Calculations on MgSc3O (space group Pm, No. 6) with r2SCAN yield a magnetic moment of 0.1 μB per atom. Calculations on AlAg6Mg2 (space group P42/mnm, No. 136) with r2SCAN yield a reflectance (450 nm) of 68 %, a reflectance (550 nm) of 71 %, a reflectance (633 nm) of 78 % and a reflectance (650 nm) of 79 %. Calculations on SrGeO3 (space group P212121) with r2SCAN yield an energy above hull of 38 meV/atom, a cohesive energy of 5.32 eV/atom and a density of 4.61 g/cm³. As measured, SrGeO3 (triclinic, P-1) has a density of 4.47 g/cm³ (direct density measurement). Calculations on CuPbCsF6 (space group Imma, No. 74) with r2SCAN shifted to the HSE06 gap yield a theoretical onset above band gap of 0.09 eV, an onset of direct absorption at 10 per μm of 2.25 eV, a direct absorption at 589 nm of 3.4 per μm and an efficiency of an ideal solar cell 0.5 μm thick by direct absorption of 25.7 %. With r2SCAN, we obtain for the (001) surface of Nb3TiHf2O9N3 (space group P21, No. 4) a surface energy of 1.2 J/m². Calculations on PdIn6Sb2 (space group P-62m) with r2SCAN+rVV10 yield a resistivity times mean free path along worst axis of 18.3 ×10⁻¹⁶ Ω m². With PBEsol+SOC, we obtain for ZnPt4Mn (space group P4/mmm, No. 123) (remark: not the ground state) a density of states within about 0.2 eV of the Fermi level of 0.755 states/eV per atom, a largest spin moment on one atom of 3.459 μB and a largest orbital moment on one atom, in size of 0.066 μB. With r2SCAN+rVV10, we obtain for RuFeS2 (space group P-4m2, No. 115) a field gradient Vzz (Fe) of 2.11 ×10²¹ V/m², a field gradient's asymmetry (Fe) of 0.00, a field gradient Vzz (Ru) of 1.40 ×10²¹ V/m², a field gradient's asymmetry (Ru) of 0.00, a quadrupole coupling size (Ru) of 15.6 MHz and a highest NQR line (Ru) of 4.68 MHz. With r2SCAN, we obtain for BaMgB2O5 (space group P21/c) a mean Bader charge (Ba) of 1.64 e, a mean Bader charge (Mg) of 1.77 e, a mean Bader charge (B) of 2.40 e and a mean Bader charge (O) of -1.64 e. With r2SCAN, we obtain for ZnLa10Si5 (space group Fmm2, No. 42) a plasma frequency of 1.64 eV, a rms Fermi velocity of 1.92 ×10⁵ m/s, a resistivity times mean free path of 38.5 ×10⁻¹⁶ Ω m², a lowest plasma frequency of 1.47 eV, a highest plasma frequency of 1.77 eV and a resistivity times mean free path along best axis of 32.8 ×10⁻¹⁶ Ω m². With r2SCAN+rVV10, we obtain for SbAsSe3 (space group P21/m, No. 11) a volume of 26 Å³ per atom. Calculations on the (100) surface of MnCuSrGe2 (space group I-4m2, No. 119) (slab thickness = 8.4 Å) with HISS yield a work function of 4.0 eV. With r2SCAN, we obtain for Ga3NiCa (space group I4mm, No. 107) an interband ε2 (0.5 eV) of 54, an interband ε2 (0.75 eV) of 36, an interband ε2 (1 eV) of 34, an interband ε2 (1.25 eV) of 25, an interband ε2 (1.5 eV) of 24 and an interband ε2 (2 eV) of 14. With r2SCAN, we obtain for Ga3V4Sc2N3 (space group C2/c, No. 15) a field gradient Vzz (Sc) of 0.91 ×10²¹ V/m², a field gradient's asymmetry (Sc) of 0.06, a quadrupole coupling size (Sc) of 4.86 MHz and a highest NQR line (Sc) of 1.04 MHz. With r2SCAN+rVV10, we obtain for tin monosulfide (SnS) (space group I4/m, No. 87) a hole mass (in the ab plane) of 0.31 m_e and a hole mass (along c) of 4.2 m_e. Measurements on SnS (orthorhombic, Pnma) find a hole mass of 0.2 m_e (single crystal, in the basal plane, infrared free-carrier reflection) and a hole mass of 0.95 m_e (density-of-states). Calculations on Au5Ni2BiO12 (space group Cm, No. 8) with r2SCAN+U yield a bulk modulus of 49 GPa. Calculations on Ba2LuIrO6 (space group Fm-3m) with r2SCAN yield a states at the Fermi level of 0.30 per eV per atom. Calculations on interstitial H in Al2Si2O7 (space group C2/m, No. 12) (growth conditions giving the lowest defect formation energy) with r2SCAN with HSE06 band edges (remark: The perfect crystal gains by a distortion that a defect or a carrier set off in another calculation, so it is probably unstable at 0 K, and these numbers are for the undistorted form) yield a formation energy with Fermi level in mid gap of 0.75 eV. Calculations on Ru3CrLa2P4 (space group P-4m2, No. 115) with LDA+SOC (remark: doubtful) yield a density of states within about 0.2 eV of the Fermi level of 0.724 states/eV per atom. Calculations on PbSb2Te4 (space group R-3m, No. 166) with HSE06+SOC yield a undoped carriers of each sign (300 K) of 6.9e+16 per cm³, a undoped carriers of each sign (600 K) of 1.4e+18 per cm³ and a undoped carriers of each sign (900 K) of 7e+18 per cm³. With r2SCAN+rVV10 with HSE06 band edges, we obtain for CaZrO3(001) grown on CaPtF6(01-12) a valence offset (film less substrate) of 0.889 eV and a conduction offset (film less substrate) of 1.88 eV. Calculations on positive charge carriers (holes) in ZrP2O6F2 (space group P-3m1, No. 164) with HSE06+SOC yield a Seebeck coefficient at 600 K (doping 1e+18 per cm³) of 712 μV/K, a Seebeck coefficient at 600 K (doping 1e+19 per cm³) of 514 μV/K, a Seebeck coefficient at 600 K (doping 1e+20 per cm³) of 316 μV/K and a Seebeck coefficient at 600 K (doping 1e+21 per cm³) of 123 μV/K. Calculations on Mg4ZrN4 (space group P-1) with a search for surface states (r2SCAN) yield a theoretical reach of empty surface states into the gap of 0.21 eV, a theoretical reach of filled surface states into the gap of 0.04 eV and a theoretical part of the gap that surface states fill of 0.25 eV. Calculations on the (11-21) surface of In3Au2AgY3 (space group P-62m, No. 189) (2 Au termination above 2 Y and, on the other side, AgIn termination above Y) with r2SCAN yield a mean surface energy of 1.07 J/m² and a mean tensile surface stress averaged over directions of 1.2 N/m.